Calculated properties

Nb$_{5}$Se$_{8}$ (niobium selenide) (space group C2/m) by r²SCAN+rVV10 -> barrier to sliding 2.17 meV/Å², barrier to sliding, at the harder gap if there are two 2.17 meV/Å²